DFT results

- orthorhombic Ba2Si2O5(OH)2·H2O (Fdd2, No. 43): DFT (r2SCAN) energy above the hull (EAH) 2 meV atom⁻¹, cohesive energy Ec 5.26 eV per atom, mass density 3.70 g/cm3
- half-Heusler TiCoSb: DFT (r2SCAN) hole effective mass in the Fröhlich model 1.3 mₑ, electron Fröhlich mass 2.0 mₑ
- melt-quenched amorphous Ti0.38Si0.34Ge0.28O2: r²SCAN+rVV10 (remark: a learned potential made the glass) ρ 3.162 g/cm3, elastic modulus (E) 63.403 GPa, average cation coordination number 4.328, average bond length d_avg 1.748 Å, ΔE_form -2.712 eV per atom
- G-type Ce2Si2O7: r²SCAN+U electron occupation of the 2p subshell per oxygen atom 5.0, occupied O 2p band center relative to the valence band maximum -4.86 eV
- monoclinic Au1 Ca2 Pd2 (C2/c, No. 15): DFT (r2SCAN) average QTAIM atomic volume of Ca 13.9 Å3, average QTAIM atomic volume of Pd 25.0 Å3, average QTAIM atomic volume of Au 28.7 Å3
- NaGaS2 (I-42d): r²SCAN+rVV10 formation enthalpy -1.13 eV per atom
- hexagonal ZrO, +0.8% uniaxial strain along [1-100]: DFT-PBEsol calculated energy band gap 0.00 eV
- monoclinic Mn1 Se6 Ta2 (C2/m, No. 12): r²SCAN+rVV10 net magnetic moment μ 0.41 μ_B/atom
- hexagonal Ag1 Pb1 Pr1 (P63mc, No. 186): r²SCAN+SOC (remark: The undoped crystal's own electrons and holes change the coefficient by 10 μV/K or more up to 10²⁰ per cm³ at 300 K, up to 10²⁰ at 600 K and up to 10²⁰ at 900 K, and the second set's often at heavier doping and lower temperature too. Those values, of which some even have their sign reversed, hang on the overlap, and on giving electrons and holes the same relaxation time. r2SCAN can close a real gap. In the DFT code and without spin-orbit coupling, HSE06 gives these bands no gap) Seebeck coefficient at zero doping and 300 K with 1/τ(E) ∝ DOS(E) 45 μV K⁻¹, Seebeck coefficient at zero doping and 600 K with 1/τ(E) ∝ DOS(E) 58 μV K⁻¹, Seebeck coefficient at zero doping and 900 K with 1/τ(E) ∝ DOS(E) 42 μV K⁻¹
- tetragonal Br7 Mg2 Rb2 Tl1 (I4/mmm, No. 139): hybrid DFT (HSE06) calculated energy band gap 4.56 eV
- triclinic O12 V2 Y5 (100) (P-1, No. 2): r²SCAN+U surface energy σ 1.24 J/m2
- rhombohedral B4 Fe3 O12 Sm1 (R32, No. 155): r²SCAN+U and HSE06 largest squared electromechanical coupling factor for thickness-shear vibration 12.6 %, maximum effective transverse piezoelectric coefficient e31,f 1.69 C/m2, maximum harvesting FOM (e31,f)²/(ε_0ε_r) 23.6 GPa
- tetragonal ordered BeSe0.5S0.5 (I-42d, No. 122): DFT (r2SCAN) (remark: without LO-TO splitting) maximum zone-center phonon frequency (no LO-TO splitting) 637 cm-1
- tetragonal Ca2 La1 N1 Sb1 (P4/mmm, No. 123): DFT (r2SCAN) plasma energy 3.39 eV, √⟨v_F²⟩ 4.97 ×10⁵ m/s, product of electrical resistivity ρ and carrier mean free path λ 22.2 ×10⁻¹⁶ Ω m², ωp,min 3.12 eV, ħω_p (max) 3.52 eV, best-axis ρλ 20.7 ×10⁻¹⁶ Ω m²
- orthorhombic (NH4)2AlB5O10·4H2O (C2221, No. 20): DFT (r2SCAN) formation enthalpy -1.57 eV per atom
- Sr2PtSi2 (C2/m): DFT (r2SCAN) worst-axis resistivity scaling figure of merit ρ0 × λ 62.4 ×10⁻¹⁶ Ω m²
- spinel CdCr2O4 (Fd-3m): optB86b-vdW a 8.612 Å [observed: a = 8.584 Å (spinel)]
- monoclinic Au1 Sc1 Se3 Sr1 (P21/m, No. 11), electron carriers: r²SCAN+SOC (remark: The undoped crystal's own electrons and holes change the coefficient by 10 μV/K or more up to 10¹⁹ per cm³ at 300 K, up to 10²⁰ at 600 K and up to 10²⁰ at 900 K, and the second set's often at heavier doping and lower temperature too. Those values hang on the gap, and on giving electrons and holes the same relaxation time. r2SCAN usually makes a gap too narrow. HSE06 gives these bands a gap of 0.50 eV) thermopower at 600 K for a doping level of 1e+18 cm⁻³ -15 μV K⁻¹, thermopower at 600 K for a doping level of 1e+19 cm⁻³ -49 μV K⁻¹, thermopower at 600 K for a doping level of 1e+20 cm⁻³ -125 μV K⁻¹
- CaBiGaB2O7 (Cmm2), electrons: r²SCAN+SOC maximum power factor divided by relaxation time at 300 K 5.6 ×10¹⁰ W/(m K² s), maximum power factor divided by relaxation time at 600 K 8.9 ×10¹⁰ W/(m K² s), maximum power factor divided by relaxation time at 900 K 8.6 ×10¹⁰ W/(m K² s)
- rock-salt TbN, positive charge carriers (holes): hybrid DFT (HSE06) thermopower at 600 K for a doping level of 1e+18 cm⁻³ 600 μV K⁻¹, thermopower at 600 K for a doping level of 1e+19 cm⁻³ 405 μV K⁻¹, thermopower at 600 K for a doping level of 1e+20 cm⁻³ 217 μV K⁻¹, thermopower at 600 K for a doping level of 1e+21 cm⁻³ 91 μV K⁻¹
- orthorhombic In2 O5 Ra2 (Ima2, No. 46), In self-interstitial (In_{i}): DD-RSH-CAM transition level (+3/+1) above Ev 2.39 eV, transition level (+3/+1) below Ec 0.45 eV
- PbHgF4 (I4/mcm): hybrid DFT (HSE06) calculated energy band gap 3.39 eV
- tetragonal Hf1 In6 Y1 (P4/mmm, No. 123): DFT (r2SCAN) Fermi-level density of states g(EF) in the presence of SOC 0.31 per eV per atom
- C15HClF10N2O2 (Cmc21): r²SCAN+rVV10 mean atomic volume 12.2 Å^3/atom
- W2IrPt (P4/mmm): r²SCAN+SOC formation enthalpy -0.23 eV per atom
- cubic ordered Mg0.125Cd0.875Te (F-43m, No. 216), electron carriers: HSE06+SOC thermopower at 600 K for a doping level of 1e+18 cm⁻³ -307 μV K⁻¹, thermopower at 600 K for a doping level of 1e+19 cm⁻³ -133 μV K⁻¹
- trigonal Ag1 Cs1 Ga2 I8 (P-3, No. 147): r²SCAN+rVV10 main component Vzz of the EFG tensor at Cs 0.29 ×10²¹ V/m², EFG asymmetry parameter η at the Cs site 0.00, unsigned quadrupole coupling constant (QCC) of Cs 0.024 MHz, position of the highest-frequency peak in the cesium NQR spectrum 0.005 MHz, main component Vzz of the EFG tensor at Ag -0.68 ×10²¹ V/m², EFG asymmetry parameter η at the Ag site 0.00
- hexagonal Ac1 P1 (P63/mmc, No. 194): derived from the RPA on a second structure type (on r²SCAN's orbitals) unsigned energy difference vs. the rock salt polymorph (RPA) 250 meV atom⁻¹
- rhombohedral Bi3 La1 Mg3 (R-3, No. 148): HSE06+SOC undoped Seebeck coefficient at 300 K 146 μV K⁻¹, undoped Seebeck coefficient at 600 K 101 μV K⁻¹, undoped Seebeck coefficient at 900 K 83 μV K⁻¹
- Ni4Ir3 (I4/mmm): DFT (r2SCAN) plasma energy 5.24 eV, √⟨v_F²⟩ 3.46 ×10⁵ m/s, product of electrical resistivity ρ and carrier mean free path λ 6.87 ×10⁻¹⁶ Ω m², ωp,min 3.25 eV, ħω_p (max) 5.99 eV, best-axis ρλ 5.11 ×10⁻¹⁶ Ω m²
- trigonal Ba1 Cu1 O6 Te1 (P312, No. 149): MACE-MPA-0 (machine-learned potential) mean atomic volume 15.3 Å^3/atom
- trigonal Ga3 P1 Sb2 (P3m1, No. 156), +4.5% shear strain between [0001] and [11-20]: DFT (LDA) lowest optical phonon frequency at Γ (imaginary shown as negative) 41.45 cm-1